First-principles data

Ba4Mn3CmO12 in C2/m by r2SCAN+U -> calculated bandgap energy 0.4 eV